{"compound": "P-6m2 WN(10-12) on P4/nmm HfSiS(001)", "method": "r²SCAN+rVV10", "shortest distance across [Å]": 2.35}
{"compound": "hexagonal SrAg5(0001)/tetragonal Ba2TiSi2O8(100) stack", "method": "r²SCAN+rVV10", "shortest distance across [Å]": 2.26, "interface dipole [eV]": 0.89}
{"compound": "monoclinic CuAl(001)/tetragonal Ba2PbO4(001) stack", "method": "r²SCAN+rVV10", "shortest distance across [Å]": 1.73, "interface dipole [eV]": 1.78}
{"compound": "β-Ta2N(0001)/cubic SiC2N4(111) stack", "method": "r²SCAN+rVV10", "shortest distance across [Å]": 2.00}
{"compound": "orthorhombic Ag3Sn(100)/perovskite GdScO3(001) stack", "method": "r²SCAN+rVV10", "shortest distance across [Å]": 2.18, "interface dipole [eV]": 0.93}
{"compound": "marcasite-type NiSb2(110)/tetragonal ZnGeAs2(110) stack", "method": "r²SCAN+rVV10", "shortest distance across [Å]": 2.37, "interface dipole [eV]": -0.0548}
{"compound": "orthorhombic YGe(111)/rhombohedral Ba3Nb2O8(01-15) stack", "method": "r²SCAN+rVV10", "shortest distance across [Å]": 2.07, "interface dipole [eV]": 0.740}
{"compound": "Cmcm Pd3S(001) on R-3m CuRhO2(10-14)", "method": "r²SCAN+rVV10", "shortest distance across [Å]": 1.61}
{"compound": "bcc Mo(110)/ferroelectric orthorhombic HfO2(110) stack, fit 3", "method": "r²SCAN+rVV10", "shortest distance across [Å]": 2.06, "interface dipole [eV]": 1.70}
{"compound": "fcc Cu(100)/cubic LiCl(100) stack", "method": "r²SCAN+rVV10", "shortest distance across [Å]": 2.68, "interface dipole [eV]": 1.18}
{"compound": "tetragonal TiAl(101)/hexagonal AlN(11-20) stack", "method": "r²SCAN+rVV10", "shortest distance across [Å]": 1.97, "interface dipole [eV]": 0.51}
{"compound": "rhombohedral Ti5Al2C3(0001)/spinel ZnCr2O4(111) stack", "method": "r²SCAN+rVV10", "shortest distance across [Å]": 1.89, "interface dipole [eV]": 0.361}
{"compound": "P-6m2 ZrTe(10-10) on Fm-3m CaO(100)", "method": "r²SCAN+rVV10", "shortest distance across [Å]": 3.50, "interface dipole [eV]": 0.419}
{"compound": "γ′-Cu3Al(100)/tetragonal AgTaF6(102) stack", "method": "r²SCAN+rVV10", "shortest distance across [Å]": 1.84, "interface dipole [eV]": -1.06}
{"compound": "TaN(10-11) [P-62m]/orthorhombic BaCO3(101) stack", "method": "r²SCAN+rVV10", "shortest distance across [Å]": 2.15, "interface dipole [eV]": 2.37}
{"compound": "tetragonal TiAl3(001)/zinc-blende ZnTe(100) stack", "method": "r²SCAN+rVV10", "shortest distance across [Å]": 2.66, "interface dipole [eV]": -1.43}
{"compound": "cubic TiN(100)/orthorhombic MgB4(001) stack", "method": "r²SCAN+rVV10", "shortest distance across [Å]": 2.28, "interface dipole [eV]": -1.88}
{"compound": "tetragonal Pb2ZrTiO6(100) [perovskite (110)]/cubic CsPbF3(110) stack", "method": "r²SCAN+rVV10", "shortest distance across [Å]": 2.09}
{"compound": "trigonal SiTe2(01-11)/zinc-blende AlSb(110) stack", "method": "r²SCAN+rVV10", "shortest distance across [Å]": 2.68, "interface dipole [eV]": 0.214}
{"compound": "trigonal Sc2C(10-10)/monoclinic YTaO4(001) stack", "method": "r²SCAN+rVV10", "shortest distance across [Å]": 2.04, "interface dipole [eV]": -0.83}
{"compound": "Fm-3m SrS(100) on I-42d SiO2(001)", "method": "r²SCAN+rVV10", "shortest distance across [Å]": 2.09}
{"compound": "SiO2(100) [P4_12_12]/tetragonal ZrO2(100) stack, fit 2", "method": "r²SCAN+rVV10", "shortest distance across [Å]": 1.62}
{"compound": "orthorhombic PtGe2(110)/tetragonal Sr2TiO4(001) stack", "method": "r²SCAN+rVV10", "shortest distance across [Å]": 1.92, "interface dipole [eV]": 2.88}
{"compound": "fcc Pt(111)/rhombohedral Ga7Te10(01-12) stack", "method": "r²SCAN+rVV10", "shortest distance across [Å]": 2.38, "interface dipole [eV]": 0.886}
{"compound": "cubic TiW(100) [bcc (100)]/trigonal HfS2(0001) stack", "method": "r²SCAN+rVV10", "shortest distance across [Å]": 2.30, "interface dipole [eV]": -1.17}
{"compound": "TaN(10-10) [P-6m2]/cubic RuS2(100) stack", "method": "r²SCAN+rVV10", "shortest distance across [Å]": 2.74, "interface dipole [eV]": 0.604}
{"compound": "CsCl-type PrCd(100)/tetragonal NbP(001) stack", "method": "r²SCAN+rVV10", "shortest distance across [Å]": 3.07}
{"compound": "Pm-3m NdCd(100) on Pnma GeS(001)", "method": "r²SCAN+rVV10", "shortest distance across [Å]": 2.68, "interface dipole [eV]": -0.09}
{"compound": "rhombohedral PdCoO2(01-12)/orthorhombic SrN6(011) stack", "method": "r²SCAN+rVV10", "shortest distance across [Å]": 1.97, "interface dipole [eV]": 0.23}
{"compound": "D022 NbGa3(112)/trigonal CaSb2O6(10-12) stack", "method": "r²SCAN+rVV10", "shortest distance across [Å]": 1.94, "interface dipole [eV]": -0.208}
{"compound": "hexagonal Mg(0001)/tetragonal AuI(001) stack", "method": "r²SCAN+rVV10", "shortest distance across [Å]": 3.28, "interface dipole [eV]": -0.14}
{"compound": "bcc Li(110)/rhombohedral MgCN2(01-12) stack, fit 2", "method": "r²SCAN+rVV10", "shortest distance across [Å]": 2.09, "interface dipole [eV]": 0.935}